First-principles data

PBEsol+DMFT predicts that Sc₂TaCo₃ (P4/mmm) has a Sommerfeld constant of 24.804 mJ/(mol K²).
r²SCAN predicts that ordered Cd₀.₇₅Zn₀.₂₅S (P4̄3m) has a vib. entropy (50 K) of 11.0 J/(mol K), a vib. entropy (100 K) of 26.4 J/(mol K), a vib. entropy (200 K) of 51.6 J/(mol K), a vib. entropy (298 K) of 69.2 J/(mol K), a vib. entropy (600 K) of 102.6 J/(mol K) and a vib. entropy (1000 K) of 127.8 J/(mol K).
r²SCAN gives Ba₆IrPt₂Au (R3) an energy above hull (E_hull) of 83 meV per atom, a cohesive energy per atom of 3.99 eV/atom, a density of states at the Fermi energy of 0.55 per eV per atom, a γ_bare of 13.0 mJ/(mol K²), a volumetric mass density of 6.75 g/cm^3 and a ΔE_f with SOC of -0.520 eV/atom.
PET-OMAD-S (machine-learned potential) predicts that HfZrCN (P4/mmm) has an entropy S at T = 298.15 K of 76.72 J/(mol K).
r²SCAN gives Ca₂MgCu₃ (R3̄m) an energy above hull (E_hull) of 93 meV per atom, a cohesive energy per atom of 2.95 eV/atom, a density of states at the Fermi energy of 0.49 per eV per atom, a γ_bare of 6.96 mJ/(mol K²) and a volumetric mass density of 4.22 g/cm^3.
r²SCAN gives La2Pt2Al (C2/c) an energy above hull (E_hull) of 55 meV per atom, a cohesive energy per atom of 5.69 eV/atom, a density of states at the Fermi energy of 0.63 per eV per atom, a γ_bare of 7.45 mJ/(mol K²), a volumetric mass density of 10.01 g/cm^3 and a ΔE_f with SOC of -1.112 eV/atom.
r2SCAN+U gives dipotassium manganate (K₂MnO₄) (Pnma) a heat capacity at constant volume (50 K) of 48.3 J/(mol K), a heat capacity at constant volume (100 K) of 87.5 J/(mol K), a heat capacity at constant volume (200 K) of 121.8 J/(mol K), a heat capacity at constant volume (298 K) of 138.6 J/(mol K), a heat capacity at constant volume (600 K) of 161.7 J/(mol K) and a heat capacity at constant volume (1000 K) of 169.4 J/(mol K).
r2SCAN, harmonic gives zircon-type yttrium vanadate (YVO4) (element: O) a ratio of the frequencies just above and just below the lowest phonon gap in r2SCAN (1 for a gapless spectrum) of 1.52, a zero-point energy (r2SCAN) of 72.6 meV per atom, a r2SCAN vibrational entropy at 298 K of 115.2 J/(mol K), a centroid of the O-projected phonon DOS calculated with r2SCAN of 432 1/cm, a r²SCAN average force constant of oxygen of 246 N/m and a one-dimensional root-mean-square displacement of oxygen at 0 K from r2SCAN of 0.0606 angstrom.
r²SCAN predicts that Pt₂GaSn (P6̄m2) has an energy above hull (E_hull) of 35 meV per atom, a cohesive energy per atom of 4.99 eV/atom, a density of states at the Fermi energy of 0.33 per eV per atom, a γ_bare of 3.16 mJ/(mol K²), a volumetric mass density of 12.84 g/cm^3 and a ΔE_f with SOC of -0.588 eV/atom.
r²SCAN gives CaF2 (Pnma) a lowest optical-branch frequency at the BZ center (negative for an imaginary mode) of 88.17 1/cm, an average linear thermal expansion coefficient at room temperature of 18.55 ppm/K, a Gruneisen gamma at room temperature of 1.656, an isobaric heat capacity C_p at room temperature of 66.87 J/(mol K) and an entropy S at T = 298.15 K of 69.81 J/(mol K). Measurements on CaF2 (Fm-3m) find a Grüneisen parameter of 1.7 (derived from expansion, compressibility and heat capacity). Measurements on CaF2 (fluorite, Fm-3m) find a linear thermal expansion coefficient of 19 10⁻⁶/K (273 to 373 K), a heat capacity of 68.7 J/(mol K) (298 K) and a standard entropy of 68.87 J/(mol K) (298 K).
r2SCAN+DMFT at 600 K with a fixed double counting gives V2PtN (P63/mmc) a magnetic-ion contribution to the states at the poorer edge of the DMFT gap (0 if there is no gap or a wide band sets it) of 0.00 % and an electronic heat capacity coefficient by DMFT of 7.48 mJ/(mol K²).
r²SCAN predicts that Ta₆MoPd (I4/mmm) has an energy above hull (E_hull) of 26 meV per atom, a cohesive energy per atom of 7.32 eV/atom, a density of states at the Fermi energy of 0.50 per eV per atom, a γ_bare of 9.36 mJ/(mol K²), a volumetric mass density of 15.49 g/cm^3 and a ΔE_f with SOC of -0.142 eV/atom.
PBEsol+DMFT gives NbSn4S6Se4 (P3m1) a Sommerfeld constant of 9.24 mJ/(mol K²).
r²SCAN gives YPd2In2 (P21/m) an energy above hull (E_hull) of 34 meV per atom, a cohesive energy per atom of 4.17 eV/atom, a density of states at the Fermi energy of 0.35 per eV per atom, a γ_bare of 4.15 mJ/(mol K²) and a volumetric mass density of 8.29 g/cm^3.
r²SCAN predicts that Bi₃MgZn₂O₈ (P1̄) has an energy above hull (E_hull) of 78 meV per atom, a cohesive energy per atom of 3.96 eV/atom, a density of states at the Fermi energy of 0.20 per eV per atom, a γ_bare of 6.6 mJ/(mol K²), a volumetric mass density of 7.42 g/cm^3 and a ΔE_f with SOC of -1.419 eV/atom.
PBEsol+DMFT predicts that Hf₆RhPb₂ (P6̄2m) has a Sommerfeld constant of 16.209 mJ/(mol K²).
r²SCAN gives Sc4Co7Si6 (Im-3m) an energy above hull (E_hull) of 36 meV per atom, a cohesive energy per atom of 5.21 eV/atom, a density of states at the Fermi energy of 0.47 per eV per atom, a γ_bare of 18.9 mJ/(mol K²) and a volumetric mass density of 5.64 g/cm^3.
PET-OMAD-S (machine-learned potential) gives Cr3Si-type Mo₃Al an average linear thermal expansion coefficient at room temperature of 6.047 ppm/K, a Gruneisen gamma at room temperature of 1.654, an isobaric heat capacity C_p at room temperature of 90.12 J/(mol K) and an entropy S at T = 298.15 K of 99.56 J/(mol K). As measured, it has a linear thermal expansion coefficient of 7.7 10⁻⁶/K.
PBEsol+DMFT predicts that ZrNbRe2 (P4/mmm) (+3.38% shear strain between [100] and [001]) has a Sommerfeld constant of 5.548 mJ/(mol K²).
r2SCAN+rVV10 predicts that La₆Bi₃As₂Se (C2/m) has an energy above hull (E_hull) of 34 meV per atom, a cohesive energy per atom of 5.12 eV/atom, a density of states at the Fermi energy of 0.24 per eV per atom, a γ_bare of 6.7 mJ/(mol K²), a volumetric mass density of 7.19 g/cm^3 and a ΔE_f with SOC of -1.633 eV/atom.
GGA-PBEsol predicts that indium orthovanadate (InVO₄) (Cmcm) has an average linear thermal expansion coefficient at room temperature of 4.818 ppm/K, a Gruneisen gamma at room temperature of 0.480, an isobaric heat capacity C_p at room temperature of 111.36 J/(mol K) and an entropy S at T = 298.15 K of 117.96 J/(mol K).
PBEsol+DMFT predicts that Co₂AuSn (P4/mmm) has a Sommerfeld constant of 35.688 mJ/(mol K²).
r²SCAN predicts that Ca₂IrP₂ (C2/m) has an energy above hull (E_hull) of 88 meV per atom, a cohesive energy per atom of 4.72 eV/atom, a density of states at the Fermi energy of 0.34 per eV per atom, a γ_bare of 4.00 mJ/(mol K²), a volumetric mass density of 5.34 g/cm^3 and a ΔE_f with SOC of -1.100 eV/atom.
GGA-PBEsol predicts that Ti₃VRu₄ (Im3̄m) has an average linear thermal expansion coefficient at room temperature of 6.827 ppm/K, a Gruneisen gamma at room temperature of 1.795, an isobaric heat capacity C_p at room temperature of 187.92 J/(mol K) and an entropy S at T = 298.15 K of 218.40 J/(mol K).
r²SCAN predicts that neodymium triperchlorate (Nd(ClO₄)₃) (P6₃/m) has a heat capacity at constant volume (50 K) of 69 J/(mol K), a heat capacity at constant volume (100 K) of 134 J/(mol K), a heat capacity at constant volume (200 K) of 203 J/(mol K), a heat capacity at constant volume (298 K) of 254 J/(mol K), a heat capacity at constant volume (600 K) of 339 J/(mol K) and a heat capacity at constant volume (1000 K) of 374 J/(mol K).
r²SCAN predicts that Sc₂Ru₅GaSi₂ (P4/mbm) has an energy above hull (E_hull) of 0.0 meV per atom, a cohesive energy per atom of 5.88 eV/atom, a density of states at the Fermi energy of 0.63 per eV per atom, a γ_bare of 15.0 mJ/(mol K²) and a volumetric mass density of 8.10 g/cm^3.
r²SCAN predicts that Ti₂FeCoSb₂ (P4̄m2) has an energy above hull (E_hull) of 28 meV per atom, a cohesive energy per atom of 4.47 eV/atom, a density of states at the Fermi energy of 0.33 per eV per atom, a γ_bare of 4.74 mJ/(mol K²), a volumetric mass density of 7.28 g/cm^3 and a ΔE_f with SOC of -0.488 eV/atom.
r²SCAN predicts that Mn2GaCr3S8 (R-3m) has a heat capacity at constant volume (50 K) of 50 J/(mol K), a heat capacity at constant volume (100 K) of 154 J/(mol K), a heat capacity at constant volume (200 K) of 272 J/(mol K), a heat capacity at constant volume (298 K) of 309 J/(mol K), a heat capacity at constant volume (600 K) of 339 J/(mol K) and a heat capacity at constant volume (1000 K) of 346 J/(mol K).
r²SCAN predicts that InSiP₃ (Pnma) has a vib. entropy (50 K) of 12.5 J/(mol K), a vib. entropy (100 K) of 38.0 J/(mol K), a vib. entropy (200 K) of 88.0 J/(mol K), a vib. entropy (298 K) of 127.5 J/(mol K), a vib. entropy (600 K) of 207.0 J/(mol K) and a vib. entropy (1000 K) of 269.0 J/(mol K).
PET-MAD, harmonic, at constant volume, on a structure that the potential relaxed and DFT didn't gives MoAu₅P₄ (P1̄) a constant-volume heat capacity C_V at 298 K (MLIP, harmonic approximation) of 226 J/(mol K).
r2SCAN+DMFT at 600 K with a fixed double counting gives Sr2Ni3Sn5 (Ibam) a magnetic-ion contribution to the states at the poorer edge of the DMFT gap (0 if there is no gap or a wide band sets it) of 0.00 % and an electronic heat capacity coefficient by DMFT of 11.5 mJ/(mol K²).
r2SCAN+rVV10 gives BaLa₄Se₅ (C2/m) an energy above hull (E_hull) of 27 meV per atom, a cohesive energy per atom of 5.54 eV/atom, a density of states at the Fermi energy of 0.53 per eV per atom, a γ_bare of 12.6 mJ/(mol K²) and a volumetric mass density of 6.16 g/cm^3.